Simulation summary

r2SCAN meta-GGA run on Tb3Mn2C6 (P63/m) finished: energy above hull (E_hull) = 13 meV atom⁻¹, density of states at the Fermi level = 0.19 per eV per atom, band-structure Sommerfeld coefficient γ_band = 5.0 mJ/(mol K²), mass density = 7.68 g cm⁻³, total magnetic moment without the 4f contribution = 2.91 μB per formula unit
r2SCAN meta-GGA run on CaAuAs (P63/mmc, no. 194) finished: energy above hull (E_hull) = 0.0 meV atom⁻¹, cohesive energy = 3.78 eV atom⁻¹, density of states at the Fermi level = 0.03 per eV per atom, band-structure Sommerfeld coefficient γ_band = 0.21 mJ/(mol K²), mass density = 7.72 g cm⁻³, energy of formation including the spin-orbit interaction = -1.001 eV atom⁻¹
r2SCAN meta-GGA run on PrMgNi4 (F-43m, no. 216) finished: energy above hull (E_hull) = 0.0 meV atom⁻¹, density of states at the Fermi level = 0.56 per eV per atom, band-structure Sommerfeld coefficient γ_band = 7.98 mJ/(mol K²), mass density = 7.56 g cm⁻³, total magnetic moment without the 4f contribution = 0.68 μB per formula unit
r2SCAN meta-GGA run on Ag2CuAlSe4 (I-4, no. 82) finished: energy above hull (E_hull) = 69 meV atom⁻¹, cohesive energy = 3.30 eV atom⁻¹, density of states at the Fermi level = 0.89 per eV per atom, band-structure Sommerfeld coefficient γ_band = 16.80 mJ/(mol K²), mass density = 5.43 g cm⁻³